Simulation summary

Task: estimate the r2SCAN+rVV10 result for SbNS2F6 in C2/m, no. 12.
Answer: b-axis hole effective mass 2.2 m_e and hole effective mass m_h* at 9° from the (100) normal 3.5 m_e